Calculated properties

Within r2SCAN+D3(BJ), orthorhombic TiBrI2 (Ama2) is found to have a cell volume of 549.4 Å³, a number of atoms in the cell of 16 and a volume per atom of 34.34 Å³.
Within PET-OMat-S (machine-learned potential), rhombohedral HgCd3S2Se2 (R3m) is found to have a volume of the unit cell (hexagonal axes) of 676.4 Å³, a number of formula units Z of 3 and a volume per atom of 28.18 Å³.
tetragonal GaAu2AgTe4 (I-42m) was studied in r2SCAN+rVV10, where its volume of the unit cell equals 475.5 Å³ and its number of atoms in the cell equals 16.
Within DFT-PBE, LiCo2Ga4 (I4/mmm) is found to have a cell volume of 193.3 Å³ and a number of formula units Z of 2.
Within optB88-vdW, monoclinic Ge4SSeTe2 (Pm) is found to have a unit-cell volume of 217.4 Å³ and a number of atoms in the cell of 8.
Within PET-OMAD-S (machine-learned potential), cubic tantalum(III) nitride (Pm-3m) is found to have a unit cell volume (Z = 3) of 74.44 Å³.
Within PBE+D3(BJ), monoclinic ZrHf2S6 (C2/m) is found to have a volume of the unit cell of 388.9 Å³ and a number of atoms in the cell of 18.
alpha-NaVO3 (C2/c) was studied in PET-OMATPES (a learned potential that was trained on r2SCAN), at its own relaxed structure and not DFT's, where its unit cell volume (Z = 8) equals 548.8 Å³.
TaCo (P-6m2) was studied in EAM (force field), where its unit-cell volume equals 27.85 Å³ and its number of formula units Z equals 1.
tetragonal Ga3NP2 (I-4m2) was studied in PBEsol+D3(BJ), where its unit cell volume (12 atoms) equals 197.1 Å³.
Ga3Al3B2P8 (R3m) was studied in DFT-PBEsol, where its cell volume V (hexagonal axes) equals 867.2 Å³ and its number of atoms in the cell equals 48.
Within r2SCAN+D3(BJ), Zr3SSe3Te2 (Cm) is found to have a conventional cell volume (18 atoms) of 488.1 Å³.
triclinic SnAlNaTeSe3 (P1) was studied in PET-OMat-S (machine-learned potential), where its unit cell volume (7 atoms) equals 230.1 Å³.
Within DFT-r2SCAN, triclinic Au3CuO6 (P1) is found to have a cell volume V (Z = 1) of 124.4 Å³.
Within DFT-PBEsol, trigonal RhKS2 (P-3m1) is found to have a unit cell volume (Z = 1) of 78.97 Å³ and a volume per atom of 19.74 Å³.
MgCN2 (I-4m2) was studied in DFT-r2SCAN, where its volume of the conventional unit cell (8 atoms) equals 111.4 Å³ and its volume per atom equals 13.92 Å³.
monoclinic Pt4Pd3Co2 (C2/m) was studied in EAM (force field), where its volume of the unit cell equals 251.2 Å³ and its number of formula units Z equals 2.
Within r2SCAN+rVV10, rhombohedral vanadium aluminium carbide (R-3m) is found to have a unit cell volume (hexagonal axes, Z = 3) of 144.3 Å³.
Ni2AuSn4 (C2/m) was studied in MACE-MPA-0 (machine-learned potential), where its unit cell volume equals 286.9 Å³ and its number of atoms in the cell equals 14.
orthorhombic Zn2Ag2Sc3 (Immm) was studied in DFT-r2SCAN, where its volume of the unit cell equals 267.4 Å³, its number of atoms in the cell equals 14 and its volume per atom equals 19.10 Å³.
monoclinic C14H17N3O2 (C2) was studied in r2SCAN+rVV10, where its unit cell volume equals 1299 Å³, its number of atoms in the cell equals 144 and its volume per atom equals 9.020 Å³.
rhombohedral Ti5Hf2 (R-3m) was studied in DFT-PBEsol, where its cell volume V (hexagonal axes, Z = 6) equals 758.1 Å³.
Cs2Zn(CO3)2 (R-3m) was studied in r2SCAN+rVV10, where its unit cell volume (hexagonal axes) equals 489.7 Å³ and its number of formula units Z equals 3.
tetragonal Fe2K2GeAs4 (P4_2/mcm) was studied in DFT-r2SCAN, where its cell volume equals 446.4 Å³ and its number of formula units Z equals 2.
orthorhombic Ga4N3P (Imm2) was studied in PET-OMat-S+D3(BJ) (machine-learned potential), where its unit cell volume equals 216.9 Å³ and its number of atoms in the cell equals 16.
Within optB86b-vdW, trigonal Ge2Sn (P-3m1) is found to have a cell volume V of 163.9 Å³ and a number of atoms in the cell of 6.
cubic cobalt monogermanide (F-43m) was studied in DFT-r2SCAN, where its volume of the unit cell equals 141.6 Å³ and its number of formula units Z equals 4.
CsCuZrS3 (Cmcm) was studied in r2SCAN+rVV10, where its cell volume V (Z = 4) equals 565.9 Å³ and its volume per atom equals 23.58 Å³.
cubic LiNi3 (Pm-3m) was studied in DFT-PBEsol, where its unit-cell volume equals 41.51 Å³ and its number of formula units Z equals 1.
hexagonal Ir2Co3Y (P6/mmm) was studied in DFT-PBEsol, where its unit cell volume equals 88.32 Å³ and its number of formula units Z equals 1.
TiNiSi (F-43m) was studied in WC, where its cell volume V equals 168.8 Å³ and its number of formula units Z equals 4.
Within DFT (LDA), orthorhombic PbGe3O8 (Cmmm) is found to have a unit cell volume (Z = 2) of 245.9 Å³.